Task: estimate the DFT-r2SCAN result for monoclinic La$_{6}$RuTe$_{5}$ (lanthanum ruthenium telluride) (C2/m, monoclinic).
Answer: volume of the conventional unit cell 809.2 Å³, number of atoms in the cell 24 and volume per atom 33.72 Å³

Q: What does PET-MAD-S 1.6 (machine-learned potential) give for Zr4RuAlN2 (P-6m2)?
A: The cell volume is 126.4 Å³, the number of atoms in the cell is 8 and the volume per atom is 15.80 Å³.

Task: estimate the DFT-PBE result for monoclinic ScGaO$_{3}$ (scandium gallium oxide) (Cm, monoclinic).
Answer: unit cell volume 233.2 Å³ and number of atoms in the cell 20

Task: estimate the DFT-r2SCAN result for orthorhombic intermetallic MgNiAl$_{5}$ (Cmc2$_{1}$, orthorhombic).
Answer: volume of the unit cell 434.8 Å³ and number of atoms in the cell 28

Task: estimate the DFT-r2SCAN result for tetragonal intermetallic W$_{4}$Al$_{3}$ (I4/mmm, tetragonal).
Answer: cell volume V 215.6 Å³ and number of formula units Z 2

Task: estimate the PBEsol+U result for orthorhombic Pb$_{2}$HfTiSe$_{6}$ (lead hafnium titanium selenide) (Pmm2, orthorhombic) (remark: doubtful: it relaxed to a cell whose proportions differ from the given one's by over 8%).
Answer: unit cell volume 274.3 Å³ and number of formula units Z 1

Q: What does DFT-r2SCAN give for tetragonal BiF$_{4}$ (bismuth fluoride) (I4$_{1}$/amd, tetragonal)?
A: The unit cell volume (20 atoms) is 285.0 Å³ and the volume per atom is 14.25 Å³.

Q: What does DFT-r2SCAN give for rhombohedral intermetallic Y$_{4}$Mn$_{3}$Ga$_{4}$Al (R3m, rhombohedral)?
A: The conventional cell volume (hexagonal axes) is 712.1 Å³, the number of formula units Z is 3 and the volume per atom is 19.78 Å³.

Q: What does DFT-r2SCAN give for tetragonal intermetallic NbAu$_{3}$ (I4/mmm, tetragonal)?
A: The cell volume V is 139.1 Å³ and the number of atoms in the cell is 8.

Task: estimate the DFT-PBEsol result for cubic intermetallic Ta$_{2}$WRh (Fm$\bar{3}$m, cubic).
Answer: volume of the unit cell (Z = 4) 257.0 Å³

Task: estimate the DFT-PBEsol result for orthorhombic intermetallic V$_{2}$RuPt (Cmmm, orthorhombic).
Answer: conventional cell volume (16 atoms) 216.0 Å³ and volume per atom 13.50 Å³

Q: What does DFT-r2SCAN give for CaLa14Al (P4/mmm)?
A: The conventional cell volume is 577.3 Å³ and the number of formula units Z is 1.